Simulation summary

[r²SCAN] AlPO4 in P4_2/mmc: net moment = 0.00 μB/atom
[r²SCAN] Y3O4Br in Cmcm: depth of the self-trapped electron's level = 1.09 eV, electron self-trapping energy = 0.15 eV, depth of the level of an electron self-trapped on Y = 1.09 eV
[r²SCAN+U+rVV10] FeZnI4 in I-4: electron density of states mass = 11 m_e, effective density of conduction states at 300 K = 9.6e+20 per cm³, distance to the next conduction band of its spin = 0.11 eV, hole mass = 2.1 m_e, hole density of states mass = 3.3 m_e, effective density of valence states at 300 K = 1.5e+20 per cm³
[PET-OMat-S (machine-learned potential)] CuBaGe2 in R-3m: lowest optical phonon at the zone centre (negative if imaginary) = 90.54 cm⁻¹
[r²SCAN+rVV10] Bi3NiTe in P2_1/m: mean Bader charge (Ni) = -0.33 e, mean Bader charge (Bi) = 0.28 e, mean Bader charge (Te) = -0.51 e
[r²SCAN] Au3Pd2 in Cmcm: bulk modulus = 164 GPa
[r²SCAN] In3Nb4Ti2C3 in C2/c: resistivity times mean free path along worst axis = 35.6 ×10⁻¹⁶ Ω m²
[r²SCAN] GaPt4La2Sb3 in P-4m2: states at Fermi level with spin-orbit coupling = 0.38 per eV per atom
[r²SCAN+rVV10] Na2KBS3 in Pmmn: field gradient Vzz (K) = -2.12 ×10²¹ V/m², field gradient's asymmetry (K) = 0.30, quadrupole coupling size (K) = 3.09 MHz, highest NQR line (K) = 1.57 MHz, field gradient Vzz (Na) = 0.80 ×10²¹ V/m², field gradient's asymmetry (Na) = 0.10
[r²SCAN] Ga2Mn4CN in P-3m1: elastic constant (C11) = 236 GPa, elastic constant (C12) = 60.8 GPa, elastic constant (C13) = 64.8 GPa, elastic constant (C33) = 248 GPa, elastic constant (C44) = 95.9 GPa, elastic constant (C14) = -8.2 GPa
[r²SCAN+D3] CaSb2F12 in P-1: exfoliation energy = 14.4 meV/Å²
[r²SCAN+rVV10 with HSE06 band edges] Mg3CdTe4 in P-43m, Cd vacancy: transition level above valence band (-1/-2) = 1.43 eV, transition level below conduction band (-1/-2) = 1.33 eV
[r²SCAN] LiMgRhF6 in P42nm: mean Bader charge (Li) = 0.92 e, mean Bader charge (Mg) = 1.80 e, mean Bader charge (Rh) = 1.69 e, mean Bader charge (F) = -0.74 e
[r²SCAN and r²SCAN+rVV10] ZrOTe in P4/nmm: electronic permittivity = 10.6, ionic permittivity = 9.08, refractive index = 3.26, birefringence = 0.777, reflectance below the gap = 0.281, electronic polarisability = 10.9 Å³ per formula unit
[r²SCAN] Pr2O2CN2 in P-3m1: bulk over shear modulus = 5.09, longitudinal sound speed = 5.23 km/s, transverse sound speed = 2.07 km/s, mean sound speed = 2.34 km/s, Debye temperature = 276 K, minimum lattice thermal conductivity = 0.81 W/(m K)
[r²SCAN] NiZr2 in Pnma: interband ε2 (3 eV) = 20, interband ε2 (5 eV) = 9.9
[GGA-PBEsol] MgCaO2 in Pmmn, (001) in-plane biaxial strain of +0.8%: lowest optical phonon at the zone centre (negative if imaginary) = 89.73 cm⁻¹, mean electronic relative permittivity = 3.677, long-wavelength refractive index (mean over directions) = 1.917
[r²SCAN+SOC] AcSr2NaO4 in P2/m: valence spin splitting = 0.00 meV, valence spin splitting coefficient α = 0.00 eV Å, conduction spin splitting = 0.00 meV, conduction spin splitting coefficient α = 0.00 eV Å
[r²SCAN+rVV10 shifted to the HSE06 gap] P4S6 in P2_1/m: refractive index at long wavelengths = 2.44, electronic permittivity = 5.96, refractive index at 589 nm = 2.60, birefringence at long wavelengths = 0.346, birefringence at 589 nm = 0.422, Abbe number = 11
[vdW-DF2] CaSrOTe in P6_3mc: mean electron mass = 0.32 m_e
[r²SCAN with HSE06 band edges] CuTb3SiSe7 in P6_3, H interstitial (H(i)), defect formation energy minimized over growth conditions (remark: further charges may be stable): formation energy with Fermi level in mid gap = 1.79 eV
[BEEF-vdW] Pd3In in Pm-3m, Pt substituting for In, 25% Pt: density of states within about 0.4 eV of the Fermi level = 0.954 states/eV per atom
[r²SCAN] Ag4Zn5 in I4/mmm: phonon-limited resistivity at 300 K = 5.6 μΩ cm
[r²SCAN+U] NaCe2Br6 in P-31m: electron mass (in the ab plane) = 9.2 m_e